Au2Ca5Ga2 (Cmce) by r2SCAN → ε2 at 3 eV excluding the intraband (Drude) term 3.3, ε2 at 5 eV excluding the intraband (Drude) term 6.5
Ag6InSb (P-6m2) by r2SCAN → ε2 at 0.5 eV excluding the intraband (Drude) term 90, ε2 at 0.75 eV excluding the intraband (Drude) term 57, ε2 at 1 eV excluding the intraband (Drude) term 46, ε2 at 1.25 eV excluding the intraband (Drude) term 47, ε2 at 1.5 eV excluding the intraband (Drude) term 31, ε2 at 2 eV excluding the intraband (Drude) term 14
SrPdZnGa (R3m) by r2SCAN → ε2 at 0.5 eV excluding the intraband (Drude) term 29, ε2 at 0.75 eV excluding the intraband (Drude) term 34, ε2 at 1 eV excluding the intraband (Drude) term 48, ε2 at 1.25 eV excluding the intraband (Drude) term 22, ε2 at 1.5 eV excluding the intraband (Drude) term 14, ε2 at 2 eV excluding the intraband (Drude) term 7.4
Sc2CuZn16 (R3m) by r2SCAN → ε2 at 3 eV excluding the intraband (Drude) term 25, ε2 at 5 eV excluding the intraband (Drude) term 5.5
AuPZr3 (Cmcm) by r2SCAN → ε2 at 3 eV excluding the intraband (Drude) term 9.5, ε2 at 5 eV excluding the intraband (Drude) term 8.2
Ag12CuIn3 (P4/mmm) by r2SCAN → ε2 at 3 eV excluding the intraband (Drude) term 6.1, ε2 at 5 eV excluding the intraband (Drude) term 3.3
Sc3Rh4Al (R-3m) by r2SCAN → ε2 at 0.5 eV excluding the intraband (Drude) term 99, ε2 at 0.75 eV excluding the intraband (Drude) term 75, ε2 at 1 eV excluding the intraband (Drude) term 57, ε2 at 1.25 eV excluding the intraband (Drude) term 25, ε2 at 1.5 eV excluding the intraband (Drude) term 19, ε2 at 2 eV excluding the intraband (Drude) term 12
NiRh4Ga3 (Pmmm) by r2SCAN → ε2 at 3 eV excluding the intraband (Drude) term 15, ε2 at 5 eV excluding the intraband (Drude) term 5.5